Calculated properties

formula  symmetry  method  reflectance (450 nm) [%]  reflectance (550 nm) [%]  reflectance (633 nm) [%]  reflectance (650 nm) [%]
YCo3Ni2  P6/mmm  r2SCAN meta-GGA  60  61  61  61
RuSc2Zn3  #194  r2SCAN meta-GGA  56  57  57  57
Cu2HfZn  #225  r2SCAN meta-GGA  33  47  59  58
Hf2Zr3Ni2  C2/m  r2SCAN meta-GGA  55  57  56  57
Ge2Mg4PdRh  #187  r2SCAN meta-GGA  47  54  56  56
InMgY2  #123  r2SCAN meta-GGA  51  53  55  56
In2NiSnTe  #123  r2SCAN+rVV10  61  63  61  61
Ag10Mg6Zn  #162  r2SCAN meta-GGA  79  75  79  80
Ag9Al2Sn  P4/mmm  r2SCAN meta-GGA  60  79  85  85
Ag2GaSc3  #123  r2SCAN meta-GGA  42  46  53  55
Ba2Pt6SiZn  #166  r2SCAN meta-GGA  55  50  52  52
AgNi4Pd5  #123  r2SCAN meta-GGA  62  66  70  70
MgPdZn4  #216  r2SCAN meta-GGA  63  61  58  57
NiSn6Y2  #65  r2SCAN meta-GGA  54  57  61  61
Ir2LaP2  #129  r2SCAN meta-GGA  39  46  45  44
Al2Zn15Zr2  #166  r2SCAN meta-GGA  60  57  58  58
A15 PtTi3  -  r2SCAN meta-GGA  51  63  67  67
Ca2TiPt7P3  I-4m2  r2SCAN meta-GGA  50  52  53  54
Nd2BiN  P4/nmm  r2SCAN+rVV10  39  39  37  36
BNSn2Ti4  #164  r2SCAN meta-GGA  52  55  53  53
Al2GeSiY2  #38  r2SCAN meta-GGA  53  51  53  53
TaW4  #87  r2SCAN meta-GGA  51  53  58  59
CuFe5  #65  r2SCAN meta-GGA  50  54  56  57
CaPd4Sn2Y  #187  r2SCAN meta-GGA  31  41  61  63